Computed values

Within PET-OMat-S (machine-learned potential), VRh3Ga2 (P4/mmm) is found to have a shear modulus (Hill average) of 77.23 GPa, a Young's modulus (Hill average) of 203.9 GPa, an elastic constant C11 of 309.1 GPa, an elastic constant C12 of 95.37 GPa, an elastic constant C13 of 163.4 GPa and an elastic constant C33 of 239.9 GPa.